Simulation summary

We ran r²SCAN+U on barium nickel tantalate (P-3m1) and found that its unit cell volume (15 atoms) is 204.0 Å³. When Ir3Ge (I4/mcm) is calculated with LDA, the unit cell volume (Z = 4) is 224.9 Å³. When PNO (P32) is calculated with r2SCAN, the unit cell volume is 100.6 Å³ and the number of atoms in the cell is 9. We ran r2SCAN on Ir2Y2Ge (Immm) and found that its volume of the unit cell (Z = 2) is 200.3 Å³. When SnInPd (P63mc) is calculated with LDA, the volume of the conventional unit cell is 128.8 Å³ and the number of formula units Z is 2. We ran rev-vdW-DF2 on AsS2 (P21) and found that its cell volume is 523.3 Å³, its number of formula units Z is 8 and its volume per atom is 21.80 Å³. We ran MS2 on D024 Pd3Zr (P63/mmc) and found that its unit cell volume is 252.3 Å³ and its number of formula units Z is 4. When SnIn5 (C2) is calculated with MACE-MPA-0 (machine-learned potential), the unit-cell volume is 329.2 Å³, the number of formula units Z is 2 and the volume per atom is 27.43 Å³. We ran LDA on PbHgS2 (P3m1) and found that its cell volume V (12 atoms) is 340.5 Å³. When TiCaP2O8 (C2/m) is calculated with r2SCAN, the cell volume (Z = 2) is 292.4 Å³. When Al3Mo2 (I4/mmm) is calculated with rMS-RPBEl, the conventional cell volume is 154.5 Å³ and the number of formula units Z is 2. When Ga6SeS5 (Cm) is calculated with PET-OMat-S+D3(BJ) (machine-learned potential), the unit cell volume (Z = 2) is 529.2 Å³. We ran r²SCAN+rVV10 on TeOBr2I2 (C2/m) and found that its cell volume V (12 atoms) is 359.8 Å³ and its volume per atom is 29.98 Å³. We ran PET-OMat-S+D3(BJ) (machine-learned potential) on GaAl5In6S6Se6 (P31m) and found that its volume of the conventional unit cell (24 atoms) is 602.0 Å³ and its volume per atom is 25.08 Å³. We ran PBEsol on CuZrSiP (P4/nmm) and found that its unit cell volume is 118.5 Å³ and its number of atoms in the cell is 8. When PbGeC14 (Imm2) is calculated with PBE, the unit cell volume is 262.8 Å³ and the number of formula units Z is 2. When La4SbSe2S (Imma) is calculated with PET-OMat-S (machine-learned potential), the volume of the unit cell is 941.0 Å³ and the number of atoms in the cell is 32. When Ta13RhO34 (P-1) is calculated with r²SCAN+rVV10, the unit-cell volume (Z = 1) is 562.1 Å³. When PdCuIn (P3m1) is calculated with MACE-MPA-0 (machine-learned potential), the volume of the unit cell (Z = 1) is 48.69 Å³. We ran r2SCAN on AgLi3Sr3BaAs4 (Cm) and found that its unit-cell volume is 597.3 Å³ and its number of atoms in the cell is 24. We ran r2SCAN on CdPbSrO4 (P2/m) and found that its volume of the unit cell is 203.0 Å³ and its number of formula units Z is 2. We ran HSE06 on Ru2As2TeSe (P-1) and found that its cell volume is 221.4 Å³ and its number of formula units Z is 2. We ran rVV10 on Ba2CaBr6 (R-3m) and found that its unit cell volume (hexagonal axes) is 1017 Å³, its number of formula units Z is 3 and its volume per atom is 37.67 Å³. When RhCrNb2 (P4/mmm) is calculated with r2SCAN, the unit cell volume (Z = 1) is 61.03 Å³.